With DFT (r2SCAN), we obtain for Ti₂GeN [P6₃/mmc, No. 194] a volume of the conventional unit cell (8 atoms) of 101.9 Å³.

With DFT (r2SCAN), we obtain for Au₄Pt₂Ca [I4/mmm, No. 139] a volume of the conventional unit cell (Z = 2) of 259.7 Å³.

Calculations on Ga₃In₂P₂Sb₃ [Imm2, No. 44] with DFT-PBEsol yield a volume of the conventional unit cell of 539.8 Å³, a number of atoms in the cell of 20 and a volume per atom of 26.99 Å³.

With DFT-PBEsol, we obtain for InScY₂N₄ [R3m, No. 160] a volume of the conventional unit cell (hexagonal axes, 24 atoms) of 313.4 Å³.